In-Al compound InAl5 in C2/m by DFT-PBE => unit cell volume (Z = 2) 219.9 Å³
gold gallium aluminum antimonide AuGa2AlSb4 in C2/m by DFT-r2SCAN => volume of the conventional unit cell 384.4 Å³, number of atoms in the cell 16